Task: estimate the PBEsol+DMFT result for WV2 (I4/mmm).
Answer: electronic specific heat coefficient Cel/T 10.692 mJ/(mol K²)